First-principles data

In the lab, unstrained Bi2O3 (P21/c) shows a static permittivity of 18.2 (298 K, at 2 MHz). GGA-PBEsol gives HP-bismuth oxide in P31c, no. 159 (-0.8% biaxial strain parallel to (101̄0)) an ε(0) of 53.2.

r²SCAN predicts that Ag1 O8 P2 Sr2 in C2/m, no. 12 has an average Ag Bader charge of 1.07 e, an average Sr Bader charge of 1.70 e, an average P Bader charge of 3.85 e and an average O Bader charge of -1.52 e.

r²SCAN+rVV10 with HSE06 band edges gives Xe(111) (Fm3̄m) deposited on AgScSe₂(101̄0) (P3̄m1) a valence band offset (Xe relative to AgScSe₂) of -2.65 eV and a conduction band offset (Xe relative to AgScSe₂) of 2.97 eV.

r²SCAN predicts that lanthanum orthoantimonate in I4₁/a, no. 88 has a hole effective mass in the ab plane of 6.7 m_0 and a hole eff. mass (c direction) of 12 m_0.